DFT results

Calculations on HgPd$_{3}$ [I4/mmm] with DFT-r2SCAN yield an absorption of a small sphere in water (400 to 700 nm) of 20 μm²/μm³ and an absorption of a small sphere in water (700 to 1350 nm) of 4.4 μm²/μm³.
With DFT-r2SCAN, we obtain for BInO$_{3}$ (10$\bar{1}$0) [P$\bar{3}$1c] a surface energy of 1.29 J/m2.
Calculations on Al$_{8}$Pd$_{4}$Sr [I4/mmm] with DFT-r2SCAN yield a wavelength (dip in reflectance) of 460 nm and a reflectance (dip in reflectance) of 50 %.
Calculations on Ca2CdIBr5 [Cm] with PET-OMAD-S+D3(BJ) (machine-learned potential) (remark: without LO-TO splitting) yield a highest zone-center phonon frequency of 240 cm-1.
Calculations on Ba$_{5}$N$_{6}$Si$_{2}$ [P2$_{1}$2$_{1}$2$_{1}$] with DFT-HSE06 yield a calculated least direct gap of 2.51 eV and a calculated band gap with spin-orbit coupling of 2.47 eV.
With r2SCAN+rVV10 with independent particles and HSE06's gap, at 589 nm, we obtain for CaGe$_{5}$P$_{6}$Se$_{18}$ [Pc] (gap: HSE06, wavelength: 589, thickness: 500) a refractive index at 589 nm, if that lies below the direct gap of 3.29 and a birefringence at 589 nm, if that lies below the direct gap of 0.179.
Calculations on Ni$_{2}$O$_{3}$ [Ia$\bar{3}$] with r2SCAN+U yield a net magnetic moment of 0.40 μB/atom.
With DFT-r2SCAN, we obtain for BiMnS2Br [C2/m] a bulk over shear modulus of 1.64, a longitudinal sound speed of 3.63 km/s, a transverse sound speed of 2.11 km/s, a mean sound speed of 2.34 km/s, a Debye temperature of 242 K and a minimum lattice thermal conductivity of 0.53 W/(m K).